First-principles data

Task: estimate the SCAN+rVV10 result for NbCo$_{5}$ (space group No. 65).
Answer: total spin moment 6.56 μB per formula unit

Q: What does r²SCAN+U give for SrCo6O11 (space group P63/mmc)?
A: The total spin moment is 0.00 μB per formula unit.

Q: What does DFT-r2SCAN give for Ba$_{4}$Sn$_{2}$TiRuO$_{12}$ (space group No. 139) (remark: another spin order may be lower)?
A: The total spin moment is 2.01 μB per formula unit.

Task: estimate the DFT-r2SCAN result for Y$_{2}$FeRhGa$_{4}$ (space group No. 38).
Answer: total spin moment 0.00 μB per formula unit

Task: estimate the DFT-r2SCAN result for CaFe$_{2}$P$_{2}$ (space group No. 139).
Answer: total spin moment 0.00 μB per formula unit

Task: estimate the DFT-PBE result for TiCu (space group No. 51).
Answer: total spin moment 0.7 μB per formula unit

Q: What does DFT-r2SCAN give for Nd$_{3}$Cu$_{2}$Ga$_{3}$ (space group No. 63) (remark: 4f moments left out)?
A: The total spin moment is 0.00 μB per formula unit.

Q: What does r²SCAN+rVV10 give for MnSO$_{4}$ (space group No. 63) (remark: in its own antiferromagnetic order)?
A: The total spin moment is 0.00 μB per formula unit.

Q: What does DFT-r2SCAN give for Sr$_{2}$AlSbO$_{5}$ (space group No. 139)?
A: The total spin moment is 0.00 μB per formula unit.

Task: estimate the DFT-r2SCAN result for tetragonal La2FeAgN (space group No. 123).
Answer: total spin moment 0.00 μB per formula unit

Task: estimate the DFT-r2SCAN result for TiCuGa (space group Imma).
Answer: total spin moment 1.30 μB per formula unit

Q: What does DFT-r2SCAN give for LuYO$_{3}$ (space group No. 185)?
A: The total spin moment is 0.00 μB per formula unit.

Q: What does DFT-PBEsol give for Rb$_{3}$FeO$_{4}$ (space group No. 139) (remark: another spin order may be lower)?
A: The total spin moment is 5.00 μB per formula unit.

Task: estimate the DFT-HSE06 result for UPdSb$_{2}$ (space group No. 129).
Answer: total spin moment 0.00 μB per formula unit

Task: estimate the DFT-r2SCAN result for GdCoAl (space group No. 166) (remark: the magnetic order is undecided).
Answer: total spin moment 6.10 μB per formula unit

Task: estimate the mBJ result for SrMn$_{2}$F$_{6}$ (space group No. 162).
Answer: total spin moment 10.00 μB per formula unit

Task: estimate the r²SCAN+rVV10 result for AgHgSI (space group No. 10).
Answer: total spin moment 0.00 μB per formula unit

Q: What does DFT-r2SCAN give for Li$_{2}$NiSn$_{2}$ (space group No. 139)?
A: The total spin moment is 0.00 μB per formula unit.

Task: estimate the r²SCAN+U result for Cs4Co3O8 (space group P-4) (remark: the magnetic order is undecided).
Answer: total spin moment 0.00 μB per formula unit

Task: estimate the optB86b-vdW result for LiAgBi$_{2}$O$_{4}$ (space group No. 45).
Answer: total spin moment 0.00 μB per formula unit

Q: What does DFT-r2SCAN give for Co$_{3}$Si$_{7}$ (space group No. 229)?
A: The total spin moment is 0.00 μB per formula unit.

Task: estimate the optB86b-vdW result for LiPaN2 (space group I41/amd).
Answer: total spin moment 0.00 μB per formula unit

Task: estimate the DFT-r2SCAN result for Ti$_{5}$MoN$_{6}$ (space group No. 12).
Answer: total spin moment 0.00 μB per formula unit

Task: estimate the DFT-r2SCAN result for Mn$_{3}$N$_{2}$ (space group No. 167).
Answer: total spin moment 0.00 μB per formula unit